DFT results

| crystal | symmetry | system | method | remark | S (900 K, doping 1e+18 cm⁻³) [μV/K] | S (900 K, doping 1e+19 cm⁻³) [μV/K] | S (900 K, doping 1e+20 cm⁻³) [μV/K] |
|---|---|---|---|---|---|---|---|
| CuScHfS$_{4}$ | Imma, no. 74 | conduction electrons | r²SCAN + SOC | The undoped crystal's own electrons and holes change the coefficient by 10 μV/K or more up to 10¹⁸ per cm³ at 300 K, up to 10¹⁹ at 600 K and up to 10¹⁹ at 900 K, and the second set's often at heavier doping and lower temperature too. Those values hang on the gap, and on giving electrons and holes the same relaxation time. r2SCAN usually makes a gap too narrow. HSE06 gives these bands a gap of 0.89 eV | -36 | -82 | -132 |